First-principles data

BaBPO5 (barium borophosphate) (P3121) | r2SCAN (remark: signs depend on the cell's orientation) | Pockels coefficient (r11): 0.31 pm/V | Pockels coefficient (r41): -0.28 pm/V
Rb6BaCl8 (Fm-3m) | r2SCAN+rVV10 shifted to the HSE06 gap | onset of direct absorption at 10 per μm: 7.26 eV | direct absorption at 589 nm: 0.00 per μm | efficiency of an ideal solar cell 0.5 μm thick by direct absorption: 0.0 %
WCuAl (Imma) | r2SCAN | density: 11.39 g/cm³ | mean distance to the nearest neighbour: 2.533 Å | lattice constant a: 4.776 Å | lattice constant b: 4.955 Å | lattice constant c: 6.760 Å | mean distance from the W site to its 16 nearest neighbours: 2.868 Å
TiSi2(001) (Cmcm) on PdSe(100) (P42/mbc) | r2SCAN+rVV10 (remark: this method failed a lab check: work of separation) | work of separation: 2.02 J/m²
MgLaNiAl, (110)-oriented film, about 8 Å thick, orientation given in the ordered crystal's axes, with indium in place of the outermost aluminum | HSE06 | density of states within about 0.2 eV of the Fermi level: 0.565 states/eV per atom
AgV(SO4)2 (R-3) | r2SCAN+U | energy above hull: 7 meV/atom | density: 4.12 g/cm³
Ta3W (P4/mmm) | r2SCAN | width of hyperbolic range: 0.00 eV | mean interband ε2 from 800 to 2500 nm: 12
LaMgPd2P2 (P-3m1) | r2SCAN | states at the Fermi level per eV per atom of its element (La 5d): 0.25 | states at the Fermi level per eV per atom of its element (La 4f): 0.083 | states at the Fermi level per eV per atom of its element (Pd 4d): 0.31 | states at the Fermi level per eV per atom of its element (P 3p): 0.47
MgCd3S4 (R3m) | evGW0@r2SCAN | theoretical smallest direct gap: 2.671 eV
K2CrO4 (Pnma) | BLYP (remark: it relaxed far from the starting structure) | highest phonon at Γ with LO-TO splitting: 933 cm⁻¹
Sn4SiGe3 (R3m), uniaxial [0001] strain of -0.75% | r2SCAN | volume: 28 Å³/atom
WPt (Pmma) | PBEsol with spin–orbit coupling | superconducting gap: 0.040 meV | London penetration depth: 48 nm | coherence length: 1600 nm | Sommerfeld coefficient with phonon enhancement: 4.7 mJ/(K² mol of formula units) | states of both spins at Fermi level: 0.72 per eV per atom | plasma energy: 4.8 eV